First-principles data

r²SCAN+rVV10 with HSE06 band edges predicts that the Rh(111)/KMgF3(110) interface has a Schottky barrier to the conduction band of 3.81 eV.